Simulation summary

compound & theory & remark & result \\
\hline
Ba$_{0.5}$Pb$_{0.5}$Hf$_{0.25}$Ti$_{0.75}$O$_3$–La$_x$Bi$_{1-x}$InO$_3$ (x = 0.5) heterointerface, (001) orientation, at the in-plane lattice constant of La$_{0.5}$Bi$_{0.5}$InO$_3$ & a dielectric-dependent hybrid with spin–orbit coupling & - & VBO (Ba$_{0.5}$Pb$_{0.5}$Hf$_{0.25}$Ti$_{0.75}$O$_3$ − La$_{0.5}$Bi$_{0.5}$InO$_3$) -0.055 eV; computed E$_g$(Ba$_{0.5}$Pb$_{0.5}$Hf$_{0.25}$Ti$_{0.75}$O$_3$) 2.825 eV; computed E$_g$(La$_{0.5}$Bi$_{0.5}$InO$_3$) 3.988 eV \\
Al0.3125Ga0.6875N/Al0.5Ga0.5N on GaN(0001) & HSE06 with spin–orbit coupling & this method failed a lab check: barrier for holes & VBO (Al$_{0.3125}$Ga$_{0.6875}$N − Al$_{0.5}$Ga$_{0.5}$N) 0.093 eV \\
Al0.9375Ga0.0625N/In0.125Al0.875N on GaN(0001) & HSE06 with spin–orbit coupling & this method failed a lab check: barrier for holes & VBO (Al$_{0.9375}$Ga$_{0.0625}$N − In$_{0.125}$Al$_{0.875}$N) 0.018 eV \\
La0.5Y0.5Al0.5Sc0.5O3/SrGeO3 on SrTiO3(001) & a dielectric-dependent hybrid with spin–orbit coupling & - & VBO (La$_{0.5}$Y$_{0.5}$Al$_{0.5}$Sc$_{0.5}$O$_3$ − SrGeO$_3$) -0.098 eV; computed E$_g$(La$_{0.5}$Y$_{0.5}$Al$_{0.5}$Sc$_{0.5}$O$_3$) 6.673 eV; computed E$_g$(SrGeO$_3$) 2.206 eV \\
In$_x$Ga$_{1-x}$N (x = 0.125)–Al$_x$Ga$_{1-x}$N (x = 0.5625) heterointerface, (0001) orientation, at the in-plane lattice constant of GaN & HSE06 with spin–orbit coupling & this method failed a lab check: barrier for holes & VBO (In$_{0.125}$Ga$_{0.875}$N − Al$_{0.5625}$Ga$_{0.4375}$N) 0.458 eV \\
MgS$_{1-x}$Se$_x$ (x = 0.1875)–gallium arsenide heterointerface, (110) orientation, at the in-plane lattice constant of GaAs & HSE06 with spin–orbit coupling & - & VBO (MgS$_{0.8125}$Se$_{0.1875}$ − GaAs) -2.347 eV; computed E$_g$(MgS$_{0.8125}$Se$_{0.1875}$) 4.115 eV; computed E$_g$(GaAs) 1.304 eV \\
Cd$_x$Mg$_{1-x}$Se (x = 0.8125)–InAs$_{1-x}$Sb$_x$ (x = 0.3125) heterointerface, (110) orientation, at the in-plane lattice constant of InAs & HSE06 with spin–orbit coupling & - & VBO (Cd$_{0.8125}$Mg$_{0.1875}$Se − InAs$_{0.6875}$Sb$_{0.3125}$) -1.407 eV; computed E$_g$(Cd$_{0.8125}$Mg$_{0.1875}$Se) 1.739 eV; computed E$_g$(InAs$_{0.6875}$Sb$_{0.3125}$) 0.079 eV \\
β-Al$_{1.5}$In$_{0.25}$Ga$_{0.25}$O$_3$–β-(Al$_x$Ga$_{1-x}$)$_2$O$_3$ (x = 0.75) heterointerface, ($\bar{2}$01) orientation, at the in-plane lattice constant of β-Al$_{0.75}$Ga$_{1.25}$O$_3$ & a dielectric-dependent hybrid with spin–orbit coupling & this method failed a lab check: barrier for holes & VBO (β-Al$_{1.5}$In$_{0.25}$Ga$_{0.25}$O$_3$ − β-Al$_{1.5}$Ga$_{0.5}$O$_3$) 0.267 eV \\
In$_x$Al$_{1-x}$P (x = 0.5)–Si$_{1-x}$Ge$_x$ (x = 0.90625) heterointerface, (110) orientation, at the in-plane lattice constant of GaAs & HSE06 with spin–orbit coupling & - & VBO (In$_{0.5}$Al$_{0.5}$P − Si$_{0.09375}$Ge$_{0.90625}$) -1.295 eV; computed E$_g$(In$_{0.5}$Al$_{0.5}$P) 2.168 eV; computed E$_g$(Si$_{0.09375}$Ge$_{0.90625}$) 0.745 eV \\
β-Al$_x$In$_{1-x}$GaO$_3$ (x = 0.75)–β-Al$_{0.25}$In$_{0.5}$Ga$_{1.25}$O$_3$ heterointerface, (010) orientation, at the in-plane lattice constant of β-Al$_{0.5}$In$_{0.5}$GaO$_3$ & a dielectric-dependent hybrid with spin–orbit coupling & this method failed a lab check: barrier for holes & VBO (β-Al$_{0.75}$In$_{0.25}$GaO$_3$ − β-Al$_{0.25}$In$_{0.5}$Ga$_{1.25}$O$_3$) -0.0885 eV \\
Ge0.96875Sn0.03125/In0.0625Ga0.9375As on GaAs(110) & HSE06 with spin–orbit coupling & - & VBO (Ge$_{0.96875}$Sn$_{0.03125}$ − In$_{0.0625}$Ga$_{0.9375}$As) 0.610 eV; computed E$_g$(Ge$_{0.96875}$Sn$_{0.03125}$) 0.579 eV; computed E$_g$(In$_{0.0625}$Ga$_{0.9375}$As) 1.20 eV \\
In$_{0.375}$Al$_{0.3125}$Ga$_{0.3125}$P–GaAs$_{1-x}$P$_x$ (x = 0.4375) heterointerface, (001) orientation, at the in-plane lattice constant of GaAs & HSE06 with spin–orbit coupling & - & VBO (In$_{0.375}$Al$_{0.3125}$Ga$_{0.3125}$P − GaAs$_{0.5625}$P$_{0.4375}$) -0.516 eV; computed E$_g$(In$_{0.375}$Al$_{0.3125}$Ga$_{0.3125}$P) 2.097 eV; computed E$_g$(GaAs$_{0.5625}$P$_{0.4375}$) 1.672 eV \\
Ge/In0.0625Al0.9375As0.6875P0.3125 on GaAs(110) & HSE06 with spin–orbit coupling & - & VBO (Ge − In$_{0.0625}$Al$_{0.9375}$As$_{0.6875}$P$_{0.3125}$) 1.303 eV; computed E$_g$(Ge) 0.711 eV; computed E$_g$(In$_{0.0625}$Al$_{0.9375}$As$_{0.6875}$P$_{0.3125}$) 2.000 eV \\
GaAs/In0.4375Al0.5625P on GaAs(110) & HSE06 with spin–orbit coupling & - & VBO (GaAs − In$_{0.4375}$Al$_{0.5625}$P) 0.796 eV; computed E$_g$(GaAs) 1.304 eV; computed E$_g$(In$_{0.4375}$Al$_{0.5625}$P) 2.196 eV \\
potassium niobate–calcium zirconate heterointerface, (001) orientation, at the in-plane lattice constant of KTaO$_3$ & a dielectric-dependent hybrid with spin–orbit coupling & - & VBO (KNbO$_3$ − CaZrO$_3$) 0.508 eV; computed E$_g$(KNbO$_3$) 2.902 eV; computed E$_g$(CaZrO$_3$) 6.178 eV \\
β-Al$_x$In$_{1-x}$GaO$_3$ (x = 0.75)–β-(Al$_x$Ga$_{1-x}$)$_2$O$_3$ (x = 0.375) heterointerface, (010) orientation, at the in-plane lattice constant of β-Al$_{0.75}$In$_{0.25}$GaO$_3$ & a dielectric-dependent hybrid with spin–orbit coupling & this method failed a lab check: barrier for holes & VBO (β-Al$_{0.75}$In$_{0.25}$GaO$_3$ − β-Al$_{0.75}$Ga$_{1.25}$O$_3$) -0.008 eV \\
β-Al$_{0.5}$In$_{0.25}$Ga$_{1.25}$O$_3$–β-(Al$_x$Ga$_{1-x}$)$_2$O$_3$ (x = 0.25) heterointerface, (001) orientation, at the in-plane lattice constant of β-Al$_{0.5}$Ga$_{1.5}$O$_3$ & a dielectric-dependent hybrid with spin–orbit coupling & this method failed a lab check: barrier for holes & VBO (β-Al$_{0.5}$In$_{0.25}$Ga$_{1.25}$O$_3$ − β-Al$_{0.5}$Ga$_{1.5}$O$_3$) 0.067 eV \\